Simulation summary

MgNbIrZn in F-43m, 193Ir Mössbauer spectrum
functional: DFT (r2SCAN)
isomer shift against Ir metal (Ir): 0.94 mm/s
quadrupole splitting (Ir): 0.00 mm/s

Ca$_{3}$IrSi$_{3}$ in #63, Mössbauer signal from 193Ir nuclei
functional: DFT (r2SCAN)
isomer shift against Ir metal (Ir): 0.37 mm/s

ScIr2Zn in P4/mmm, 193Ir Mössbauer spectrum
functional: DFT (r2SCAN)
isomer shift against Ir metal (Ir): 0.20 mm/s

Ag$_{2}$PbIrCl$_{8}$ in #10, Mössbauer signal from 193Ir nuclei
functional: r²SCAN+rVV10
isomer shift against Ir metal (Ir): -1.50 mm/s